Calculated properties

* Zn₆Sc₂La (P6/mmm): r²SCAN formation energy relative to the convex hull 77 meV atom⁻¹, energy of cohesion 2.65 eV atom⁻¹, DOS at the Fermi level 0.60 per eV per atom, bare electronic specific heat coefficient γ 12.69 mJ/(mol K²), density 6.07 g cm⁻³
* HfNi2As (P63/mmc): r²SCAN formation energy relative to the convex hull 62 meV atom⁻¹, energy of cohesion 5.26 eV atom⁻¹, DOS at the Fermi level 0.68 per eV per atom, bare electronic specific heat coefficient γ 6.40 mJ/(mol K²), density 11 g cm⁻³, formation enthalpy with spin-orbit coupling -0.628 eV atom⁻¹
* SnIrY₂ (P2₁/m): r²SCAN formation energy relative to the convex hull 7 meV atom⁻¹, energy of cohesion 5.54 eV atom⁻¹, DOS at the Fermi level 0.40 per eV per atom, bare electronic specific heat coefficient γ 3.76 mJ/(mol K²), density 8.12 g cm⁻³, formation enthalpy with spin-orbit coupling -0.871 eV atom⁻¹
* TiIr4Al3 (I4/mmm): r²SCAN formation energy relative to the convex hull 18 meV atom⁻¹, energy of cohesion 6.53 eV atom⁻¹, DOS at the Fermi level 0.30 per eV per atom, bare electronic specific heat coefficient γ 5.60 mJ/(mol K²), density 13.45 g cm⁻³, formation enthalpy with spin-orbit coupling -1.013 eV atom⁻¹
* Sn₂In₂Mg₅ (C2/m): r²SCAN formation energy relative to the convex hull 114 meV atom⁻¹, energy of cohesion 2.30 eV atom⁻¹, DOS at the Fermi level 0.36 per eV per atom, bare electronic specific heat coefficient γ 7.65 mJ/(mol K²), density 4.51 g cm⁻³, formation enthalpy with spin-orbit coupling -0.096 eV atom⁻¹
* bilayer calcium ruthenate (Ca3Ru2O7) (Cmc2₁): r²SCAN formation energy relative to the convex hull 8 meV atom⁻¹, energy of cohesion 5.49 eV atom⁻¹, DOS at the Fermi level 0.30 per eV per atom, bare electronic specific heat coefficient γ 8.5 mJ/(mol K²), density 4.97 g cm⁻³
* Ce2Ir3Be (R-3m): r²SCAN formation energy relative to the convex hull 5 meV atom⁻¹, energy of cohesion 6.31 eV atom⁻¹, DOS at the Fermi level 0.84 per eV per atom, bare electronic specific heat coefficient γ 11.88 mJ/(mol K²), density 14.07 g cm⁻³, formation enthalpy with spin-orbit coupling -0.789 eV atom⁻¹
* PtBaP₂ (P2/m): r²SCAN formation energy relative to the convex hull 47 meV atom⁻¹, energy of cohesion 4.67 eV atom⁻¹, DOS at the Fermi level 0.09 per eV per atom, bare electronic specific heat coefficient γ 0.88 mJ/(mol K²), density 6.99 g cm⁻³, formation enthalpy with spin-orbit coupling -1.040 eV atom⁻¹
* Ga₂Pd₈P (C2/m): r²SCAN formation energy relative to the convex hull 24 meV atom⁻¹, energy of cohesion 4.34 eV atom⁻¹, DOS at the Fermi level 0.30 per eV per atom, bare electronic specific heat coefficient γ 7.7 mJ/(mol K²), density 10.39 g cm⁻³
* Mg₃Sr₂Ba (P4/mmm): r²SCAN formation energy relative to the convex hull 41 meV atom⁻¹, energy of cohesion 1.84 eV atom⁻¹, DOS at the Fermi level 0.82 per eV per atom, bare electronic specific heat coefficient γ 11.58 mJ/(mol K²), density 2.77 g cm⁻³
* CdTlRb₂F₆ (I4/m): r²SCAN formation energy relative to the convex hull 79 meV atom⁻¹, energy of cohesion 3.49 eV atom⁻¹, DOS at the Fermi level 0.25 per eV per atom, bare electronic specific heat coefficient γ 5.8 mJ/(mol K²), density 5.43 g cm⁻³, formation enthalpy with spin-orbit coupling -2.476 eV atom⁻¹
* NiCoMnSi (F4̄3m): r²SCAN formation energy relative to the convex hull 43 meV atom⁻¹, energy of cohesion 4.78 eV atom⁻¹, DOS at the Fermi level 0.34 per eV per atom, bare electronic specific heat coefficient γ 3.20 mJ/(mol K²), density 7.30 g cm⁻³